tetragonal Ga<sub>2</sub>CaSe<sub>4</sub> [I422], Ga<sub>i</sub> center by hybrid DFT (HSE06) (remark: further charges may be stable) -> transition level above valence band (+3/+1) 0.24 eV, transition level below conduction band (+3/+1) 2.39 eV, transition level above valence band (+1/0) 2.60 eV, transition level below conduction band (+1/0) 0.02 eV